Ca4MgSi2N6 [Fddd] / HSE06 / high-frequency dielectric constant 4.45 / real part of the refractive index 2.11 / Δn 0.024 / below-bandgap Fresnel reflectance 0.127 / electronic polarizability αe 22.4 Å³ per formula unit
monoclinic O6 Pb1 Pu1 Sr2 [P2₁/c] / r2SCAN / electron density-of-states effective mass 10 m_e / effective density of states in the conduction band at 300 K 8.5e+20 cm^-3 / energy offset of the next same-spin conduction band 0.00 eV / hole mass 13 m_e / hole DOS effective mass 9.5 m_e / hole effective density of states (Nv) at 300 K 7.3e+20 cm^-3
orthorhombic Mg5 Pd2 [Ibam] / r2SCAN / occupation n_4d per Pd atom 9.7 / palladium 4d band centre (filled states only, Fermi level at zero) -3.29 eV
Zr2NiSi2 [C2/m], Ge substituting for Si (4-fold site), 1 in 12 / LDA (remark: doubtful: it includes the strain energy of another functional's geometry) / substitution energy E_sub 0.41 eV
triclinic C₇H₉AgF₄O₄S₂ [P1̄] / r2SCAN+rVV10 / occupation n_2p per O atom 4.6 / occupied O 2p band centre relative to the VBM -4.64 eV / occupation n_3p per S atom 3.9 / occupied S 3p band centre relative to the VBM -3.73 eV / occupation n_2p per F atom 5.2 / occupied F 2p band centre relative to the VBM -6.98 eV
monoclinic Cd4 Mg1 S3 Se2 [Cm] / PBEsol / E_form -0.73 eV per atom
interface between Ir(001) and ZrO₂(101) (tetragonal zirconia structure) / r2SCAN+rVV10 / interfacial separation 1.56 angstrom
NaSrB12 [Fm-3m], (111) surface / r2SCAN / surface energy σ 1.92 J/m^2
monoclinic Ag1 Ba1 O8 Ru2 [C2/m] / r2SCAN / D_calc 4.73 g cm⁻³
orthorhombic Al3 Cu1 Pt1 Rh1 [Pmm2], on the lattice of PtAgCuAl3 / PBEsol / DOS near EF (about ±0.2 eV) 0.480 states/eV per atom / directionally averaged bare plasma frequency 4.828 eV / direction-averaged ρλ 12.49 10⁻¹⁶ Ω m²
hexagonal C2 Ga1 Hf4 Zn1 [P6̄m2] / r2SCAN / atomic volume 16.3 Å³ per atom
triclinic C₁₆H₃₈N₄O₄ [P1̄] / r2SCAN+rVV10 / effective mass mn* for electrons 3° away from the a axis 1.2 m_e / electron effective mass at 23° from the normal to the ac plane 8.3 m_e / electron effective mass at 3° from [011̄] 13 m_e
CaCd₂As₂(0001)/WS₂(0001) interface / r2SCAN+rVV10 / ideal work of separation (W_sep) 0.47 J/m^2 / d_min (film–substrate) 2.89 angstrom / dipole-induced potential shift at the interface -0.72 eV
La2MgSnO6 [R-3], electrons / r2SCAN with spin–orbit coupling / maximum S²σ/τ at 300 K 7.2 ×10¹⁰ W/(m K² s) / maximum S²σ/τ at 600 K 13 ×10¹⁰ W/(m K² s) / maximum S²σ/τ at 900 K 11 ×10¹⁰ W/(m K² s)
triclinic Fe₉(OH)₂₇·5H₂O [P1] / r2SCAN+U+rVV10 / atomic volume 8.3 Å³ per atom
monoclinic Hf1 Ni1 Zn11 [C2/m] / r2SCAN / bare intraband plasma frequency ħω_p 4.91 eV / minimum Drude plasma frequency over polarization directions 4.38 eV / energy of the lowest plasmon mode 13.16 eV / solar-weighted absorptance of an optically thick sample 37 % / daylight transmission at 10 nm thickness 21 % / width of the photon-energy range with hyperbolic dispersion 0.00 eV